DFT results

Experiment gives In0.5Ga0.5As (alloy, F-43m) a thermal conductivity of 0.05 W/(cm K), or 5 W/(m K) (polycrystal, lattice part, minimum of the alloy series).
Task: estimate the r2SCAN result for CuPt-ordered InGaAs2.
Answer: lowest Γ-point phonon frequency excluding acoustic modes (imaginary reported as negative) 52.36 1/cm, directionally averaged lattice thermal conductivity κ_L at room temperature 19.50 W/mK, κ_L perpendicular to c at room temperature 20.27 W/mK, lattice thermal conductivity κ_L along c at room temperature 17.98 W/mK and orientation-averaged phonon thermal conductivity at room temperature for isotopically pure material 19.64 W/mK

Q: What does PBEsol give for Sc2CoIn (P4/mmm)?
A: The lowest Γ-point phonon frequency excluding acoustic modes (imaginary reported as negative) is 103.1 1/cm.

Q: What does LDA give for HfNiZn2 (F-43m)?
A: The lowest Γ-point phonon frequency excluding acoustic modes (imaginary reported as negative) is 146.7 1/cm.

Task: estimate the PBEsol result for Ag2HgSiTe4 (I-42m).
Answer: lowest Γ-point phonon frequency excluding acoustic modes (imaginary reported as negative) 22.78 1/cm

Q: What does r2SCAN give for BeMn4Se2Te3 (Cm) (remark: not the ground state)?
A: The lowest Γ-point phonon frequency excluding acoustic modes (imaginary reported as negative) is 36.63 1/cm.

Task: estimate the PBEsol result for Cd4SnTe5 (I4/mmm).
Answer: lowest Γ-point phonon frequency excluding acoustic modes (imaginary reported as negative) 24.95 1/cm

Task: estimate the LDA result for Ba2IrAuN (P4/mmm).
Answer: lowest Γ-point phonon frequency excluding acoustic modes (imaginary reported as negative) 30.30 1/cm

Q: What does PBEsol give for CdHg5S4Te2 (P3m1)?
A: The lowest Γ-point phonon frequency excluding acoustic modes (imaginary reported as negative) is 14.49 1/cm.

Q: What does MACE-MPA-0 (machine-learned potential) give for HgZnSeS (Cc) (under uniaxial strain of +2.4% in the [010] direction, other dimensions fixed)?
A: The lowest Γ-point phonon frequency excluding acoustic modes (imaginary reported as negative) is 33.63 1/cm.

Task: estimate the MACE-MPA-0 (machine-learned potential) result for Ru6SiSb (P4/mmm).
Answer: lowest Γ-point phonon frequency excluding acoustic modes (imaginary reported as negative) -94.20 1/cm

Task: estimate the PBEsol result for Ga4B2As3Sb3 (P3m1) (+1% biaxial strain in the (0001) plane).
Answer: lowest Γ-point phonon frequency excluding acoustic modes (imaginary reported as negative) 31.52 1/cm

Q: What does MACE-MPA-0 (machine-learned potential) give for AuSi2P3 (Imm2)?
A: The lowest Γ-point phonon frequency excluding acoustic modes (imaginary reported as negative) is 71.74 1/cm.

Task: estimate the MACE-MPA-0 (machine-learned potential) result for NaGaSe2O8 (C2/m).
Answer: lowest Γ-point phonon frequency excluding acoustic modes (imaginary reported as negative) 61.64 1/cm

Q: What does HSE06 give for In4N2PAs (Pm) ([010]–[001] shear strain: +2.25%)?
A: The lowest Γ-point phonon frequency excluding acoustic modes (imaginary reported as negative) is 44.10 1/cm.

Task: estimate the r²SCAN+rVV10 result for NbSnSSe3 (P3m1).
Answer: lowest Γ-point phonon frequency excluding acoustic modes (imaginary reported as negative) -34.50 1/cm

Q: What does PBEsol give for LaPtAs (P63/mmc)?
A: The lowest Γ-point phonon frequency excluding acoustic modes (imaginary reported as negative) is -38.44 1/cm.

Q: What does r²SCAN+D3(BJ) give for ZnAs2Te (R3m)?
A: The lowest Γ-point phonon frequency excluding acoustic modes (imaginary reported as negative) is 50.46 1/cm.

Q: What does MACE-MPA-0 (machine-learned potential) give for MgCdSn2O6 (R3)?
A: The lowest Γ-point phonon frequency excluding acoustic modes (imaginary reported as negative) is 102.9 1/cm.

Q: What does PET-MAD-S 1.6 (machine-learned potential) give for NaSrScF6 (P312)?
A: The lowest Γ-point phonon frequency excluding acoustic modes (imaginary reported as negative) is 66.32 1/cm.

Task: estimate the rVV10 result for ZrSn2Se6 (C2/m) (in the ZrSn2S6 lattice).
Answer: lowest Γ-point phonon frequency excluding acoustic modes (imaginary reported as negative) 19.67 1/cm

Task: estimate the GAM result for Li2MgZnAs2 (P-4m2).
Answer: lowest Γ-point phonon frequency excluding acoustic modes (imaginary reported as negative) 91.78 1/cm

Q: What does HSE06 give for Y2CuGe (Amm2)?
A: The lowest Γ-point phonon frequency excluding acoustic modes (imaginary reported as negative) is 110.0 1/cm.

Q: What does PBEsol give for LuCo2BGe (I4mm)?
A: The lowest Γ-point phonon frequency excluding acoustic modes (imaginary reported as negative) is 146.4 1/cm, the basal-plane resistivity due to electron-phonon scattering at room temperature is 17.26 μΩ·cm, the phonon contribution to the c-axis resistivity at room temperature is 6.619 μΩ·cm, the electron-phonon interaction constant lambda is 0.228 and the electronic MFP λ_e (T = 300 K) is 10.53 nm.

Q: What does PBEsol give for Ni (Pm-3n)?
A: The lowest Γ-point phonon frequency excluding acoustic modes (imaginary reported as negative) is 81.50 1/cm.